According to r2SCAN, YbRhGe in Pnma has an elastic stiffness C11 of 178 GPa, an elastic stiffness C12 of 68.6 GPa, an elastic stiffness C13 of 80.6 GPa, an elastic stiffness C22 of 169 GPa, an elastic stiffness C23 of 109 GPa and an elastic stiffness C33 of 155 GPa.